C$_{26}$H$_{34}$N$_8$NiO$_6$S$_2$ (P$\bar{1}$)
functional: r²SCAN+rVV10
energy above hull: 272 meV/atom
cohesive energy: 4.64 eV/atom
density: 1.56 g/cm³

AgNi(SO4)2 (P-1)
functional: r2SCAN
energy above hull: 0.0 meV/atom
cohesive energy: 4.23 eV/atom
density: 4.12 g/cm³

NaCaCoF$_6$ (C2)
functional: r²SCAN+U
energy above hull: 20 meV/atom
density: 3.21 g/cm³

Ba$_2$AmB$_6$O$_{12}$ (R$\bar{3}$)
functional: r2SCAN
energy above hull: 29 meV/atom
cohesive energy: 6.54 eV/atom
density: 4.59 g/cm³
formation energy with spin-orbit coupling: -2.836 eV/atom

C$_{16}$H$_{11}$BrCl$_2$O$_2$ (P$\bar{1}$)
functional: r²SCAN+rVV10
energy above hull: 262 meV/atom
cohesive energy: 5.06 eV/atom
density: 1.77 g/cm³

NaPmS2 (R-3m)
functional: r2SCAN
remark: 4f levels left out
energy above hull: 0.0 meV/atom
density: 4.00 g/cm³

Ba$_2$HBr$_2$F (P$\bar{4}$m2)
functional: r²SCAN+rVV10
energy above hull: 0.0 meV/atom
cohesive energy: 4.36 eV/atom
density: 5.06 g/cm³

Cs$_3$RbTl$_2$Br$_6$ (C2/m)
functional: r²SCAN+rVV10
energy above hull: 40 meV/atom
cohesive energy: 3.04 eV/atom
density: 4.54 g/cm³
formation energy with spin-orbit coupling: -1.609 eV/atom

MgH$_4$S$_2$I$_2$ (Cmm2)
functional: r²SCAN+rVV10
energy above hull: 0.0 meV/atom
cohesive energy: 2.79 eV/atom
density: 3.07 g/cm³
formation energy with spin-orbit coupling: -0.542 eV/atom

KSrCrCl6 (P-31c)
functional: r²SCAN+U+rVV10
energy above hull: 56 meV/atom
density: 2.53 g/cm³

C$_{17}$H$_{11}$LaO$_{11}$ (P$\bar{1}$)
functional: r²SCAN+rVV10
energy above hull: 184 meV/atom
cohesive energy: 5.55 eV/atom
density: 2.23 g/cm³

CsLiPaS$_3$ (Cmcm)
functional: r²SCAN+rVV10
energy above hull: 0.0 meV/atom
cohesive energy: 4.89 eV/atom
density: 4.73 g/cm³
formation energy with spin-orbit coupling: -1.802 eV/atom

CuAs$_3$O$_8$ (C2/m)
functional: r2SCAN
energy above hull: 100 meV/atom
cohesive energy: 4.01 eV/atom
density: 4.37 g/cm³

hafnium iodide (C2/c)
functional: r²SCAN+rVV10
energy above hull: 0.0 meV/atom
cohesive energy: 3.52 eV/atom
density: 5.65 g/cm³
formation energy with spin-orbit coupling: -1.009 eV/atom
experiment: cohesive energy = 3.18 eV per atom (heats of formation), density = 5.6 g/cm³, formation enthalpy = -493.7 kJ/mol (298.15 K)

In$_2$PuO$_6$ (P4$_2$/mnm)
functional: r2SCAN
energy above hull: 77 meV/atom
cohesive energy: 4.94 eV/atom
density: 7.84 g/cm³
formation energy with spin-orbit coupling: -2.203 eV/atom

KPuTiO$_5$ (C2/c)
functional: r2SCAN
energy above hull: 76 meV/atom
cohesive energy: 5.84 eV/atom
density: 5.32 g/cm³
formation energy with spin-orbit coupling: -3.009 eV/atom

Rb$_3$U$_2$NpSe$_6$ (C2/m)
functional: r²SCAN+rVV10
energy above hull: 0.0 meV/atom
cohesive energy: 4.65 eV/atom
density: 6.22 g/cm³
formation energy with spin-orbit coupling: -1.639 eV/atom

PbBe$_2$(PO$_4$)$_2$ (P2$_1$/c)
functional: r2SCAN
energy above hull: 0.0 meV/atom
cohesive energy: 5.62 eV/atom
density: 4.48 g/cm³
formation energy with spin-orbit coupling: -2.522 eV/atom
experiment: density = 4.504 g/cm³ (hurlbutite type, calculated from X-ray cell, X-ray diffraction)

CsNpNbO6 (Imma)
functional: r²SCAN+U
energy above hull: 0.0 meV/atom
density: 5.98 g/cm³

Tl$_3$GdS$_3$ (P2$_1$/m)
functional: r²SCAN+rVV10
energy above hull: 0.0 meV/atom
cohesive energy: 4.09 eV/atom
density: 7.14 g/cm³
formation energy with spin-orbit coupling: -1.098 eV/atom

Bi$_2$In$_4$S$_9$ (P$\bar{3}$c1)
functional: r2SCAN
energy above hull: 54 meV/atom
cohesive energy: 3.32 eV/atom
density: 5.37 g/cm³
formation energy with spin-orbit coupling: -0.556 eV/atom

KCdClF$_2$ (P4/mmm)
functional: r2SCAN
energy above hull: 77 meV/atom
cohesive energy: 3.33 eV/atom
density: 3.68 g/cm³

RbLiN2H4S2O6 (P-1)
functional: r2SCAN
energy above hull: 74 meV/atom
cohesive energy: 4.00 eV/atom
density: 2.46 g/cm³

AgMnVCl$_6$ (P$\bar{3}$1c)
functional: r²SCAN+U
energy above hull: 7 meV/atom
density: 3.43 g/cm³